PBE run on BaSrHfNbO6 (space group Pmmm) finished: volume of the conventional unit cell (10 atoms) = 141.4 Å³, volume per atom = 14.14 Å³
r²SCAN run on Cs2SnCl2I4 (space group I4/mmm) finished: volume of the conventional unit cell = 758.1 Å³, number of formula units Z = 2, volume per atom = 42.12 Å³
r2SCAN+rVV10 run on PbSnSe2 (space group Pmn21) finished: volume of the conventional unit cell (Z = 2) = 223.9 Å³, volume per atom = 27.99 Å³
r²SCAN run on CsKAc2Cl8 (space group Imma) finished: volume of the conventional unit cell (48 atoms) = 1584 Å³